Computed values

Lu2HfH2O4 [No. 137]; r²SCAN+rVV10; ρ_calc 9.67 g/cm^3; energy relative to the most stable decomposition products 89 meV/atom; crystal binding energy relative to isolated atoms 6.42 eV/atom